When tetragonal silver cadmium indium sulfide AgCd₂InS₄ in I4̄2m is calculated with r2SCAN+rVV10 and r2SCAN, the largest longitudinal e is 0.40 C/m², the largest longitudinal d is 8.9 pC/N, the largest shear d is 16.1 pC/N, the size of hydrostatic d is 0.0 pC/N, the largest longitudinal g is 103 mV m/N and the largest thickness coupling k2 is 2.1 %.

We ran r2SCAN+rVV10 and r2SCAN on tetragonal In₂TeS₂ in I4₁md and found that its largest longitudinal e is 0.20 C/m², its largest longitudinal d is 8.4 pC/N, its largest shear d is 11.9 pC/N, its size of hydrostatic d is 1.2 pC/N, its largest longitudinal g is 127 mV m/N and its largest thickness coupling k2 is 1.7 %.

When rhombohedral Pr₄Si₃S₁₂ in R3c is calculated with DFT-r2SCAN, the largest longitudinal e is 1.52 C/m², the size of hydrostatic d is 0.3 pC/N and the largest longitudinal g is 161 mV m/N.

When monoclinic indium selenide In₂Se₅ in Cc is calculated with r2SCAN+rVV10 and r2SCAN, the largest longitudinal e is 0.51 C/m², the largest longitudinal g is 248 mV m/N, the largest thickness coupling k2 is 7.4 % and the largest clamped film e31f is 0.94 C/m².